Simulation summary

Q: What does r2SCAN with HSE06 band edges give for a Nb substitutional on Ti (Nb_Ti) in ordered Zr0.5Ti0.5O2 [P2/c] (remark: further charges may be stable)?
A: The zero-phonon line for hole capture in charge state 0 is 3.91 eV, the Franck–Condon relaxation energy on hole trapping by the 0 charge state is 0.63 eV, the average vibrational quantum for hole capture by a center of charge 0 is 83 meV, the S (Huang–Rhys, lower bound) for h⁺ capture at q = 0 is 7.6, the classical hole capture barrier (q = 0) is 4.22 eV and the PL peak position for radiative hole capture by the 0 charge state is 3.27 eV.